BaY2ZnO5 (Pnma, orthorhombic) by r2SCAN meta-GGA -> Ba root mean square displacement (1D RMSD) at 298 K 0.087 angstrom, Y root mean square displacement (1D RMSD) at 298 K 0.063 angstrom, Zn root mean square displacement (1D RMSD) at 298 K 0.072 angstrom, O root mean square displacement (1D RMSD) at 298 K 0.085 angstrom
magnesium titanium trioxide (MgTiO3) (P-1, triclinic) by r2SCAN meta-GGA -> Mg root mean square displacement (1D RMSD) at 298 K 0.092 angstrom, Ti root mean square displacement (1D RMSD) at 298 K 0.082 angstrom, O root mean square displacement (1D RMSD) at 298 K 0.097 angstrom
MgCdSeS (R3m, rhombohedral) by r2SCAN+rVV10 -> Mg root mean square displacement (1D RMSD) at 298 K 0.124 angstrom, Cd root mean square displacement (1D RMSD) at 298 K 0.143 angstrom, Se root mean square displacement (1D RMSD) at 298 K 0.127 angstrom, S root mean square displacement (1D RMSD) at 298 K 0.117 angstrom
Zr5ZnSb3 (P63/mcm) by r2SCAN meta-GGA -> Zr root mean square displacement (1D RMSD) at 298 K 0.069 angstrom, Zn root mean square displacement (1D RMSD) at 298 K 0.078 angstrom, Sb root mean square displacement (1D RMSD) at 298 K 0.070 angstrom
Ca6ZrSe8 (Fm-3m, cubic) by r2SCAN+rVV10 -> Ca root mean square displacement (1D RMSD) at 298 K 0.098 angstrom, Zr root mean square displacement (1D RMSD) at 298 K 0.093 angstrom, Se root mean square displacement (1D RMSD) at 298 K 0.091 angstrom
Mg5Pt10Si16 (F-43m, cubic) by r2SCAN meta-GGA -> Mg root mean square displacement (1D RMSD) at 298 K 0.099 angstrom, Pt root mean square displacement (1D RMSD) at 298 K 0.071 angstrom, Si root mean square displacement (1D RMSD) at 298 K 0.074 angstrom
Tl2Pt2O7 (Fd-3m) by r2SCAN meta-GGA -> Tl root mean square displacement (1D RMSD) at 298 K 0.072 angstrom, Pt root mean square displacement (1D RMSD) at 298 K 0.046 angstrom, O root mean square displacement (1D RMSD) at 298 K 0.070 angstrom
GeTe2F12 (Pnnm, orthorhombic) by r2SCAN+rVV10 -> Ge root mean square displacement (1D RMSD) at 298 K 0.123 angstrom, Te root mean square displacement (1D RMSD) at 298 K 0.134 angstrom, F root mean square displacement (1D RMSD) at 298 K 0.169 angstrom
TiW (Amm2, orthorhombic) by r2SCAN meta-GGA -> Ti root mean square displacement (1D RMSD) at 298 K 0.072 angstrom, W root mean square displacement (1D RMSD) at 298 K 0.060 angstrom
Tm2V2O7 (Fd-3m, cubic) by r2SCAN+U -> Tm root mean square displacement (1D RMSD) at 298 K 0.091 angstrom, V root mean square displacement (1D RMSD) at 298 K 0.076 angstrom, O root mean square displacement (1D RMSD) at 298 K 0.080 angstrom
SrGeV2O8 (C2/c, monoclinic) by r2SCAN meta-GGA -> Sr root mean square displacement (1D RMSD) at 298 K 0.097 angstrom, Ge root mean square displacement (1D RMSD) at 298 K 0.071 angstrom, V root mean square displacement (1D RMSD) at 298 K 0.074 angstrom, O root mean square displacement (1D RMSD) at 298 K 0.098 angstrom
chalcopyrite zinc germanium diarsenide by r2SCAN meta-GGA -> Zn root mean square displacement (1D RMSD) at 298 K 0.105 angstrom, Ge root mean square displacement (1D RMSD) at 298 K 0.087 angstrom, As root mean square displacement (1D RMSD) at 298 K 0.088 angstrom
Ni3Cu (P4/mmm, tetragonal) by r2SCAN meta-GGA -> Ni root mean square displacement (1D RMSD) at 298 K 0.066 angstrom, Cu root mean square displacement (1D RMSD) at 298 K 0.069 angstrom
Al2SbAs (I-42d, tetragonal) by r2SCAN+rVV10 -> Al root mean square displacement (1D RMSD) at 298 K 0.098 angstrom, Sb root mean square displacement (1D RMSD) at 298 K 0.092 angstrom, As root mean square displacement (1D RMSD) at 298 K 0.090 angstrom
Na4FeO3 (Cc) by r2SCAN+U -> Na root mean square displacement (1D RMSD) at 298 K 0.125 angstrom, Fe root mean square displacement (1D RMSD) at 298 K 0.097 angstrom, O root mean square displacement (1D RMSD) at 298 K 0.108 angstrom
EuPtGe3 (I4mm) by r2SCAN meta-GGA -> Eu root mean square displacement (1D RMSD) at 298 K 0.100 angstrom, Pt root mean square displacement (1D RMSD) at 298 K 0.080 angstrom, Ge root mean square displacement (1D RMSD) at 298 K 0.092 angstrom
Ba2CaUO6 (P21/c) by r2SCAN meta-GGA -> Ba root mean square displacement (1D RMSD) at 298 K 0.095 angstrom, Ca root mean square displacement (1D RMSD) at 298 K 0.075 angstrom, U root mean square displacement (1D RMSD) at 298 K 0.061 angstrom, O root mean square displacement (1D RMSD) at 298 K 0.114 angstrom
strontium chlorovanadate (Sr5V3O12Cl) (P6_3/m, hexagonal) by r2SCAN meta-GGA -> Sr root mean square displacement (1D RMSD) at 298 K 0.097 angstrom, V root mean square displacement (1D RMSD) at 298 K 0.081 angstrom, O root mean square displacement (1D RMSD) at 298 K 0.120 angstrom, Cl root mean square displacement (1D RMSD) at 298 K 0.127 angstrom
Ba2Cd(BO3)2 (C2/m, monoclinic) by r2SCAN meta-GGA -> Ba root mean square displacement (1D RMSD) at 298 K 0.090 angstrom, Cd root mean square displacement (1D RMSD) at 298 K 0.087 angstrom, B root mean square displacement (1D RMSD) at 298 K 0.083 angstrom, O root mean square displacement (1D RMSD) at 298 K 0.103 angstrom
Ca4NiO6 (R-3c) by r2SCAN+U -> Ca root mean square displacement (1D RMSD) at 298 K 0.076 angstrom, Ni root mean square displacement (1D RMSD) at 298 K 0.055 angstrom, O root mean square displacement (1D RMSD) at 298 K 0.077 angstrom
C8H16Ba2O14 (P-1, triclinic) by r2SCAN+rVV10 -> Ba root mean square displacement (1D RMSD) at 298 K 0.117 angstrom, H root mean square displacement (1D RMSD) at 298 K 0.191 angstrom, C root mean square displacement (1D RMSD) at 298 K 0.118 angstrom, O root mean square displacement (1D RMSD) at 298 K 0.156 angstrom
Ba2SeF2 (I4/mmm, tetragonal) by r2SCAN+rVV10 -> Ba root mean square displacement (1D RMSD) at 298 K 0.100 angstrom, Se root mean square displacement (1D RMSD) at 298 K 0.109 angstrom, F root mean square displacement (1D RMSD) at 298 K 0.113 angstrom
Ni(VO)2(PO4)2 (P2_1/c, monoclinic) by r2SCAN+U -> Ni root mean square displacement (1D RMSD) at 298 K 0.071 angstrom, V root mean square displacement (1D RMSD) at 298 K 0.062 angstrom, P root mean square displacement (1D RMSD) at 298 K 0.061 angstrom, O root mean square displacement (1D RMSD) at 298 K 0.088 angstrom
FeSbO2F2 (C2/c) by r2SCAN+U -> Fe root mean square displacement (1D RMSD) at 298 K 0.070 angstrom, Sb root mean square displacement (1D RMSD) at 298 K 0.078 angstrom, O root mean square displacement (1D RMSD) at 298 K 0.088 angstrom, F root mean square displacement (1D RMSD) at 298 K 0.102 angstrom
K3Ba2US6 (C2/m, monoclinic) by r2SCAN+rVV10 -> K root mean square displacement (1D RMSD) at 298 K 0.151 angstrom, Ba root mean square displacement (1D RMSD) at 298 K 0.108 angstrom, U root mean square displacement (1D RMSD) at 298 K 0.087 angstrom, S root mean square displacement (1D RMSD) at 298 K 0.110 angstrom
iron(III) titanate (Fe2TiO5) (C2/c, monoclinic) by r2SCAN+U -> Fe root mean square displacement (1D RMSD) at 298 K 0.068 angstrom, Ti root mean square displacement (1D RMSD) at 298 K 0.072 angstrom, O root mean square displacement (1D RMSD) at 298 K 0.074 angstrom
CaPtSbO6 (P-31c) by r2SCAN meta-GGA -> Ca root mean square displacement (1D RMSD) at 298 K 0.084 angstrom, Pt root mean square displacement (1D RMSD) at 298 K 0.063 angstrom, Sb root mean square displacement (1D RMSD) at 298 K 0.069 angstrom, O root mean square displacement (1D RMSD) at 298 K 0.087 angstrom
holmium scandium oxide (HoScO3) (Pnma, orthorhombic) by r2SCAN meta-GGA -> Ho root mean square displacement (1D RMSD) at 298 K 0.072 angstrom, Sc root mean square displacement (1D RMSD) at 298 K 0.063 angstrom, O root mean square displacement (1D RMSD) at 298 K 0.083 angstrom
BaGa2H2 (P-3m1, trigonal) by r2SCAN meta-GGA -> Ba root mean square displacement (1D RMSD) at 298 K 0.098 angstrom, Ga root mean square displacement (1D RMSD) at 298 K 0.092 angstrom, H root mean square displacement (1D RMSD) at 298 K 0.155 angstrom
CsZr2(AsO4)3 (R-3c, rhombohedral) by r2SCAN meta-GGA -> Cs root mean square displacement (1D RMSD) at 298 K 0.177 angstrom, Zr root mean square displacement (1D RMSD) at 298 K 0.072 angstrom, As root mean square displacement (1D RMSD) at 298 K 0.077 angstrom, O root mean square displacement (1D RMSD) at 298 K 0.123 angstrom
EuCrTeO6 (P-31c, trigonal) by r2SCAN meta-GGA -> Eu root mean square displacement (1D RMSD) at 298 K 0.074 angstrom, Cr root mean square displacement (1D RMSD) at 298 K 0.065 angstrom, Te root mean square displacement (1D RMSD) at 298 K 0.059 angstrom, O root mean square displacement (1D RMSD) at 298 K 0.082 angstrom
Ag6ZnF8 (R-3) by r2SCAN meta-GGA -> Ag root mean square displacement (1D RMSD) at 298 K 0.142 angstrom, Zn root mean square displacement (1D RMSD) at 298 K 0.106 angstrom, F root mean square displacement (1D RMSD) at 298 K 0.146 angstrom